Experimentally, MnSeO4 (Cmcm) has a density of 4.175 g/cm³ (α, NiSO4 type, X-ray density).
Q: What does r2SCAN+U give for MnSeO4 [Cmcm]?
A: The energy above hull is 60 meV/atom and the density is 4.14 g/cm³.

Q: What does r2SCAN+rVV10 give for KSrI2Br [Cmcm]?
A: The energy above hull is 17 meV/atom, the cohesive energy is 3.44 eV/atom, the density is 3.85 g/cm³ and the formation energy with spin-orbit coupling is -1.976 eV/atom.

Q: What does r2SCAN+rVV10 give for Rb2Na3InBr6 [C2/m]?
A: The energy above hull is 39 meV/atom, the cohesive energy is 3.03 eV/atom and the density is 3.66 g/cm³.

Q: What does r2SCAN meta-GGA give for Y4N2Te2S [C2/m]?
A: The energy above hull is 2 meV/atom, the cohesive energy is 5.69 eV/atom, the density is 5.10 g/cm³ and the formation energy with spin-orbit coupling is -1.955 eV/atom.

Q: What does r2SCAN+rVV10 give for C13H19NO5 [P2_1]?
A: The energy above hull is 239 meV/atom, the cohesive energy is 4.58 eV/atom and the density is 1.40 g/cm³.

Q: What does r2SCAN+rVV10 give for RbIn4Br5 [I4/m]?
A: The energy above hull is 70 meV/atom, the cohesive energy is 2.81 eV/atom and the density is 4.34 g/cm³.

In experiments on TlFeS2 (raguinite), the density is 6.4 g/cm³ (measured specific gravity).
Q: What does r2SCAN meta-GGA give for TlFeS2 [C2/m]?
A: The energy above hull is 0.0 meV/atom, the cohesive energy is 3.74 eV/atom, the density is 5.49 g/cm³ and the formation energy with spin-orbit coupling is -0.540 eV/atom.

Q: What does r2SCAN meta-GGA give for CdHCl [P2_1/c]?
A: The energy above hull is 38 meV/atom, the cohesive energy is 2.22 eV/atom and the density is 3.94 g/cm³.

Task: estimate the r2SCAN+rVV10 result for Ca2AgScTe4 [P2/m].
Answer: energy above hull 85 meV/atom, cohesive energy 4.07 eV/atom, density 5.32 g/cm³ and formation energy with spin-orbit coupling -1.335 eV/atom

Q: What does r2SCAN meta-GGA give for RbLaSi(CN2)4 [I-4]?
A: The energy above hull is 23 meV/atom, the cohesive energy is 5.82 eV/atom and the density is 2.75 g/cm³.

Q: What does r2SCAN+rVV10 give for C26H26Br2CuN6O2S2 [P-1]?
A: The energy above hull is 194 meV/atom, the cohesive energy is 4.89 eV/atom and the density is 1.88 g/cm³.

Q: What does r2SCAN+rVV10 give for C9H5CrNO4 [P2_1/c]?
A: The energy above hull is 393 meV/atom, the cohesive energy is 5.40 eV/atom and the density is 1.91 g/cm³.

Q: What does r2SCAN+rVV10 give for C15H10ClNO2 [P-1]?
A: The energy above hull is 270 meV/atom, the cohesive energy is 5.32 eV/atom and the density is 1.52 g/cm³.

Task: estimate the r2SCAN meta-GGA result for SrCuSbOSe2 [P21/m].
Answer: energy above hull 0.0 meV/atom, cohesive energy 3.99 eV/atom, density 5.82 g/cm³ and formation energy with spin-orbit coupling -1.298 eV/atom

Q: What does r2SCAN+rVV10 give for K3Tm3NpS8 [R-3m] (remark: 4f levels left out)?
A: The energy above hull is 11 meV/atom, the density is 4.68 g/cm³ and the net moment without 4f moments is 0.00 μB per formula unit.

Task: estimate the r2SCAN meta-GGA result for CaV2O6 [Pmn2_1].
Answer: energy above hull 72 meV/atom, cohesive energy 5.91 eV/atom and density 3.26 g/cm³

Task: estimate the r2SCAN+rVV10 result for C17H14BrFO2S [P-1].
Answer: energy above hull 232 meV/atom, cohesive energy 5.00 eV/atom and density 1.76 g/cm³

Q: What does r2SCAN meta-GGA give for RbY(SeO4)2 [P-3]?
A: The energy above hull is 14 meV/atom, the cohesive energy is 4.41 eV/atom and the density is 3.58 g/cm³.

Task: estimate the r2SCAN meta-GGA result for Ba2Mg(BO3)2 [R-3m].
Answer: energy above hull 0.0 meV/atom, cohesive energy 6.22 eV/atom and density 5.05 g/cm³

Q: What does r2SCAN meta-GGA give for La3FeInS7 [P6_3]?
A: The energy above hull is 13 meV/atom, the cohesive energy is 5.12 eV/atom and the density is 4.74 g/cm³.

Q: What does r2SCAN meta-GGA give for La5GdN6 [P1]?
A: The energy above hull is 16 meV/atom, the cohesive energy is 5.92 eV/atom and the density is 7.11 g/cm³.

Q: What does r2SCAN+rVV10 give for Cs4NiP2S8 [P-1]?
A: The energy above hull is 0.0 meV/atom, the cohesive energy is 3.68 eV/atom and the density is 3.40 g/cm³.

Task: estimate the r2SCAN meta-GGA result for Na3Bi(BO3)(PO4) [P2_1/m].
Answer: energy above hull 28 meV/atom, cohesive energy 4.89 eV/atom, density 4.15 g/cm³ and formation energy with spin-orbit coupling -2.161 eV/atom

Q: What does r2SCAN+rVV10 give for C7H5Cl3O [P21/c]?
A: The energy above hull is 279 meV/atom, the cohesive energy is 4.71 eV/atom and the density is 1.77 g/cm³.

Q: What does r2SCAN+rVV10 give for Rb2LiGeBr5 [Cmc21]?
A: The energy above hull is 26 meV/atom, the cohesive energy is 3.11 eV/atom and the density is 3.81 g/cm³.

Q: What does r2SCAN meta-GGA give for LiTlGeF6 [P312]?
A: The energy above hull is 17 meV/atom, the cohesive energy is 4.12 eV/atom, the density is 4.78 g/cm³ and the formation energy with spin-orbit coupling is -2.674 eV/atom.

Experimentally, La2S3 (Pnma) has a density of 4.93 g/cm³ (type A). Experimentally, La2S3 (phase not stated) has a cohesive energy of 6.04 eV per atom (heats of formation).
Task: estimate the r2SCAN+rVV10 result for alpha-La2S3.
Answer: energy above hull 6 meV/atom, cohesive energy 6.07 eV/atom and density 4.96 g/cm³

Q: What does r2SCAN+rVV10 give for Rb2MgPaSe4 [P2/m]?
A: The energy above hull is 25 meV/atom, the cohesive energy is 4.21 eV/atom, the density is 5.19 g/cm³ and the formation energy with spin-orbit coupling is -1.568 eV/atom.

Q: What does r2SCAN+rVV10 give for CsPOS2 [Immm]?
A: The energy above hull is 42 meV/atom, the cohesive energy is 4.02 eV/atom and the density is 2.84 g/cm³.

Q: What does r2SCAN+rVV10 give for KTl2TmCl6 [R-3] (remark: 4f levels left out)?
A: The energy above hull is 17 meV/atom, the density is 4.47 g/cm³ and the formation energy with spin-orbit coupling is -2.013 eV/atom.

Q: What does r2SCAN meta-GGA give for Ra3In2UO9 [P-3m1]?
A: The energy above hull is 0.0 meV/atom, the cohesive energy is 5.46 eV/atom, the density is 8.95 g/cm³ and the formation energy with spin-orbit coupling is -2.793 eV/atom.

Task: estimate the r2SCAN+U result for Li2Fe5(PO4)4 [P-1].
Answer: energy above hull 38 meV/atom and density 3.55 g/cm³